{"formula": "CaHf2TiN4", "sg": "R-3m", "case": "wavelength: 633, thickness: 10", "xc": "r2SCAN meta-GGA", "chroma C*": 35, "share of sunlight that a flat surface absorbs [%]": 50, "transmittance of daylight through a film 10 nm thick [%]": 66, "width of the hyperbolic range of photon energy [eV]": 0.60, "contrast of the reflectance between polarisations at 633 nm [points]": 22}
{"formula": "Pb2InRh3", "sg": "P-6m2, No. 187", "case": "wavelength: 633, thickness: 10", "xc": "r2SCAN+rVV10", "chroma C*": 8, "share of sunlight that a flat surface absorbs [%]": 40, "transmittance of daylight through a film 10 nm thick [%]": 23, "width of the hyperbolic range of photon energy [eV]": 0.42, "contrast of the reflectance between polarisations at 633 nm [points]": 11}